SiSe [Cmc2<sub>1</sub>] by r²SCAN+rVV10 and r²SCAN => main Raman peak position 63 cm-1, percent of the area under the Raman spectrum due to the strongest band 83, scattering efficiency of the strongest Raman-active phonon 50000 ×10⁻⁹ per cm per sr, summed Raman efficiency ΣS_i (all peaks) 60000 ×10⁻⁹ per cm per sr, average ion-clamped dielectric constant 7.65
LaMoN3 [R3c] by r2SCAN => main Raman peak position 389 cm-1, percent of the area under the Raman spectrum due to the strongest band 28, scattering efficiency of the strongest Raman-active phonon 17000 ×10⁻⁹ per cm per sr, summed Raman efficiency ΣS_i (all peaks) 59000 ×10⁻⁹ per cm per sr, average ion-clamped dielectric constant 11.79
Ba<sub>2</sub>Bi<sub>2</sub>O<sub>5</sub> [P2<sub>1</sub>/c] by r2SCAN => main Raman peak position 596 cm-1, percent of the area under the Raman spectrum due to the strongest band 24, scattering efficiency of the strongest Raman-active phonon 550 ×10⁻⁹ per cm per sr, summed Raman efficiency ΣS_i (all peaks) 2300 ×10⁻⁹ per cm per sr, average ion-clamped dielectric constant 4.76
Sr<sub>2</sub>TiSnO<sub>6</sub> [C2/m] by r2SCAN => main Raman peak position 515 cm-1, percent of the area under the Raman spectrum due to the strongest band 20, scattering efficiency of the strongest Raman-active phonon 79 ×10⁻⁹ per cm per sr, summed Raman efficiency ΣS_i (all peaks) 390 ×10⁻⁹ per cm per sr, average ion-clamped dielectric constant 4.54
LaInGeS<sub>4</sub> [P2<sub>1</sub>] by r²SCAN+rVV10 and r²SCAN => main Raman peak position 351 cm-1, percent of the area under the Raman spectrum due to the strongest band 41, scattering efficiency of the strongest Raman-active phonon 4700 ×10⁻⁹ per cm per sr, summed Raman efficiency ΣS_i (all peaks) 12000 ×10⁻⁹ per cm per sr, average ion-clamped dielectric constant 6.47
monoclinic Dy2O3 [C2/m] by r2SCAN => main Raman peak position 279 cm-1, average ion-clamped dielectric constant 4.09; vs experiment: Dy2O3 (phase not stated): electronic permittivity 3.42 (optical-region permittivity, evaporated thin film, amorphous or polycrystalline)
BaAg<sub>2</sub> [P6/mmm] by r2SCAN => main Raman peak position 126 cm-1
ZnSeO<sub>3</sub> [Pnma] by r2SCAN => main Raman peak position 750 cm-1, percent of the area under the Raman spectrum due to the strongest band 54, scattering efficiency of the strongest Raman-active phonon 700 ×10⁻⁹ per cm per sr, summed Raman efficiency ΣS_i (all peaks) 1300 ×10⁻⁹ per cm per sr, average ion-clamped dielectric constant 4.17
HfNb(PO<sub>4</sub>)<sub>3</sub> [R3c] by r2SCAN => main Raman peak position 1093 cm-1, percent of the area under the Raman spectrum due to the strongest band 8, scattering efficiency of the strongest Raman-active phonon 43 ×10⁻⁹ per cm per sr, summed Raman efficiency ΣS_i (all peaks) 510 ×10⁻⁹ per cm per sr, average ion-clamped dielectric constant 3.09
ordered ZnGe<sub>0.5</sub>Si<sub>0.5</sub>N<sub>2</sub> [P2<sub>1</sub>] by r2SCAN => main Raman peak position 627 cm-1, percent of the area under the Raman spectrum due to the strongest band 45, scattering efficiency of the strongest Raman-active phonon 110 ×10⁻⁹ per cm per sr, summed Raman efficiency ΣS_i (all peaks) 250 ×10⁻⁹ per cm per sr, average ion-clamped dielectric constant 5.11
MgIn2Te2Se2 [C2] by r²SCAN+rVV10 and r²SCAN => main Raman peak position 111 cm-1, percent of the area under the Raman spectrum due to the strongest band 37, scattering efficiency of the strongest Raman-active phonon 6100 ×10⁻⁹ per cm per sr, summed Raman efficiency ΣS_i (all peaks) 17000 ×10⁻⁹ per cm per sr, average ion-clamped dielectric constant 6.80
H-type La<sub>2</sub>Si<sub>2</sub>O<sub>7</sub> by r2SCAN => main Raman peak position 335 cm-1, percent of the area under the Raman spectrum due to the strongest band 8, scattering efficiency of the strongest Raman-active phonon 21 ×10⁻⁹ per cm per sr, summed Raman efficiency ΣS_i (all peaks) 270 ×10⁻⁹ per cm per sr, average ion-clamped dielectric constant 3.46
SrAg2SnSeS3 [P1] by r²SCAN+rVV10 and r²SCAN => main Raman peak position 336 cm-1, percent of the area under the Raman spectrum due to the strongest band 35, scattering efficiency of the strongest Raman-active phonon 4700 ×10⁻⁹ per cm per sr, summed Raman efficiency ΣS_i (all peaks) 13000 ×10⁻⁹ per cm per sr, average ion-clamped dielectric constant 6.71
Zn2GaSbO6 [R3] by r2SCAN => main Raman peak position 717 cm-1, percent of the area under the Raman spectrum due to the strongest band 60, scattering efficiency of the strongest Raman-active phonon 200 ×10⁻⁹ per cm per sr, summed Raman efficiency ΣS_i (all peaks) 330 ×10⁻⁹ per cm per sr, average ion-clamped dielectric constant 4.26
afwillite (Ca<sub>3</sub>Si<sub>2</sub>O<sub>6</sub>(OH)<sub>2</sub>·2H<sub>2</sub>O) by r2SCAN => main Raman peak position 3309 cm-1, percent of the area under the Raman spectrum due to the strongest band 11, scattering efficiency of the strongest Raman-active phonon 21 ×10⁻⁹ per cm per sr, summed Raman efficiency ΣS_i (all peaks) 200 ×10⁻⁹ per cm per sr, average ion-clamped dielectric constant 2.70
ordered Cs<sub>0.5</sub>Li<sub>0.5</sub>Cl [C2/c] by r²SCAN+rVV10 and r²SCAN => main Raman peak position 185 cm-1, percent of the area under the Raman spectrum due to the strongest band 21, scattering efficiency of the strongest Raman-active phonon 9.0 ×10⁻⁹ per cm per sr, summed Raman efficiency ΣS_i (all peaks) 43 ×10⁻⁹ per cm per sr, average ion-clamped dielectric constant 2.48
HfSi<sub>2</sub>O<sub>6</sub> [C2/c] by r2SCAN => main Raman peak position 167 cm-1, percent of the area under the Raman spectrum due to the strongest band 15, scattering efficiency of the strongest Raman-active phonon 24 ×10⁻⁹ per cm per sr, summed Raman efficiency ΣS_i (all peaks) 150 ×10⁻⁹ per cm per sr, average ion-clamped dielectric constant 2.93
ordered In<sub>0.875</sub>Ga<sub>0.125</sub>P [F-43m] by r²SCAN+rVV10 and r²SCAN => main Raman peak position 305 cm-1, percent of the area under the Raman spectrum due to the strongest band 55, scattering efficiency of the strongest Raman-active phonon 1000 ×10⁻⁹ per cm per sr, summed Raman efficiency ΣS_i (all peaks) 1900 ×10⁻⁹ per cm per sr, average ion-clamped dielectric constant 9.66
monoclinic double perovskite Sr<sub>2</sub>HoNbO<sub>6</sub> by r2SCAN => main Raman peak position 788 cm-1, percent of the area under the Raman spectrum due to the strongest band 34, scattering efficiency of the strongest Raman-active phonon 110 ×10⁻⁹ per cm per sr, summed Raman efficiency ΣS_i (all peaks) 340 ×10⁻⁹ per cm per sr, average ion-clamped dielectric constant 4.25
Ba<sub>5</sub>(BO<sub>3</sub>)<sub>3</sub>Br [C222<sub>1</sub>] by r2SCAN => main Raman peak position 255 cm-1, percent of the area under the Raman spectrum due to the strongest band 12, scattering efficiency of the strongest Raman-active phonon 17 ×10⁻⁹ per cm per sr, summed Raman efficiency ΣS_i (all peaks) 140 ×10⁻⁹ per cm per sr, average ion-clamped dielectric constant 3.16
wurtzite-stannite Cu<sub>2</sub>CdGeS<sub>4</sub> by r2SCAN => main Raman peak position 337 cm-1, percent of the area under the Raman spectrum due to the strongest band 54, scattering efficiency of the strongest Raman-active phonon 15000 ×10⁻⁹ per cm per sr, summed Raman efficiency ΣS_i (all peaks) 28000 ×10⁻⁹ per cm per sr, average ion-clamped dielectric constant 7.82
Sr<sub>2</sub>GeO<sub>4</sub> [P2<sub>1</sub>/c] by r2SCAN => main Raman peak position 780 cm-1, percent of the area under the Raman spectrum due to the strongest band 29, scattering efficiency of the strongest Raman-active phonon 72 ×10⁻⁹ per cm per sr, summed Raman efficiency ΣS_i (all peaks) 240 ×10⁻⁹ per cm per sr, average ion-clamped dielectric constant 3.22
CdBeS<sub>2</sub> [Pna2<sub>1</sub>] by r2SCAN => main Raman peak position 297 cm-1, percent of the area under the Raman spectrum due to the strongest band 40, scattering efficiency of the strongest Raman-active phonon 300 ×10⁻⁹ per cm per sr, summed Raman efficiency ΣS_i (all peaks) 740 ×10⁻⁹ per cm per sr, average ion-clamped dielectric constant 5.31
AgAuF<sub>6</sub> [P312] by r2SCAN => main Raman peak position 470 cm-1, percent of the area under the Raman spectrum due to the strongest band 34, scattering efficiency of the strongest Raman-active phonon 310000 ×10⁻⁹ per cm per sr, summed Raman efficiency ΣS_i (all peaks) 920000 ×10⁻⁹ per cm per sr, average ion-clamped dielectric constant 9.43
CoSn-type NiIn by r2SCAN => main Raman peak position 144 cm-1
18H-SiC by r2SCAN => main Raman peak position 787 cm-1, percent of the area under the Raman spectrum due to the strongest band 34, scattering efficiency of the strongest Raman-active phonon 53 ×10⁻⁹ per cm per sr, summed Raman efficiency ΣS_i (all peaks) 160 ×10⁻⁹ per cm per sr, average ion-clamped dielectric constant 6.62; vs experiment: SiC (3C, F-43m): electronic permittivity 6.5
SrAl2Sb2O7 [R32] by r2SCAN => main Raman peak position 436 cm-1, percent of the area under the Raman spectrum due to the strongest band 21, scattering efficiency of the strongest Raman-active phonon 110 ×10⁻⁹ per cm per sr, summed Raman efficiency ΣS_i (all peaks) 520 ×10⁻⁹ per cm per sr, average ion-clamped dielectric constant 3.30
wurtzite-derived Mg2SbN3 [Cmc21] by r2SCAN => main Raman peak position 741 cm-1, percent of the area under the Raman spectrum due to the strongest band 30, scattering efficiency of the strongest Raman-active phonon 400 ×10⁻⁹ per cm per sr, summed Raman efficiency ΣS_i (all peaks) 1300 ×10⁻⁹ per cm per sr, average ion-clamped dielectric constant 4.99
K2LiAlH6 [R-3m] by r2SCAN => main Raman peak position 1541 cm-1, percent of the area under the Raman spectrum due to the strongest band 38, scattering efficiency of the strongest Raman-active phonon 150 ×10⁻⁹ per cm per sr, summed Raman efficiency ΣS_i (all peaks) 400 ×10⁻⁹ per cm per sr, average ion-clamped dielectric constant 3.14